First-principles data

According to the study of adsorption in HSE06 (starting from r²SCAN's structures), a (010)-oriented NiAuSb4 surface [P2_1/c, monoclinic] has an adsorption energy of H by HSE06 of 0.23 eV, an adsorption energy of Cl by HSE06 of -0.30 eV and an adsorption energy of H less that of Cl by HSE06 of 0.53 eV.